Computed values

## Fe4Al2C (space group I41/amd)
r2SCAN results
absorption cross section per particle volume (C_abs/V) for a small sphere immersed in water, 400 to 700 nm: 14 μm²/μm³
absorption cross section per particle volume (C_abs/V) for a small sphere immersed in water, 700 to 1350 nm: 5.2 μm²/μm³

## Ni3RhSi4 (space group Pm)
r2SCAN results
absorption cross section per particle volume (C_abs/V) for a small sphere immersed in water, 400 to 700 nm: 12 μm²/μm³
absorption cross section per particle volume (C_abs/V) for a small sphere immersed in water, 700 to 1350 nm: 6.7 μm²/μm³